Calculated properties

ordered Zr0.25Ti0.75C (Pmmm) was studied in HSE, where its unit-cell volume (8 atoms) equals 86.02 Å³ and its volume per atom equals 10.75 Å³.
Mg5NbO6 (C2/m) was studied in r²SCAN, where its volume of the unit cell equals 235.0 Å³, its number of formula units Z equals 2 and its volume per atom equals 9.791 Å³.
Within r²SCAN+U, Cu2Fe2Mo3O12 (Pbcn) is found to have a unit cell volume of 1161 Å³ and a number of atoms in the cell of 76.
Within HSE, Cs2O8IBr (I-4m2) is found to have a unit cell volume of 530.4 Å³, a number of atoms in the cell of 24 and a volume per atom of 22.10 Å³.
B2 AlCo (Pm-3m) was studied in SCAN, where its cell volume V (Z = 1) equals 22.24 Å³.
Within r²SCAN, YRu2 (Fd-3m) is found to have a volume of the unit cell (24 atoms) of 423.8 Å³ and a volume per atom of 17.66 Å³.
Within r²SCAN+U, Li6NiBr8 (Fm-3m) is found to have a unit cell volume (60 atoms) of 1297 Å³.
Within r²SCAN+rVV10, Cd7ZnTe8 (F-43m) is found to have a unit cell volume of 2159 Å³ and a number of formula units Z of 4.
ScAgZn2 (Fm-3m) was studied in GGA-PBEsol, where its volume of the conventional unit cell (Z = 4) equals 255.6 Å³.
Ga2Al3P5 (C2) was studied in GFN1-xTB (tight binding), where its unit-cell volume equals 436.4 Å³ and its number of formula units Z equals 2.
Pb2STe (R-3m) was studied in PET-OMat-S (machine-learned potential), where its cell volume V (hexagonal axes) equals 372.2 Å³ and its number of formula units Z equals 3.
Within r²SCAN, bcc potassium metal is found to have a volume of the conventional unit cell (2 atoms) of 152.5 Å³.
Within vdW-DF, Hf2TaSe6 (P-3m1) is found to have a cell volume (9 atoms) of 243.5 Å³.
Within PBE+U, Ca2NiO3F (P4/nmm) is found to have a conventional cell volume (Z = 2) of 173.2 Å³ and a volume per atom of 12.37 Å³.
Within LDA, CsRbFeH4 (I-4m2) is found to have a unit cell volume (Z = 2) of 283.1 Å³ and a volume per atom of 20.22 Å³.
MnGa2O4 (Fd-3m) was studied in HSE (remark: not the ground state), where its volume of the conventional unit cell equals 606.0 Å³ and its number of formula units Z equals 8.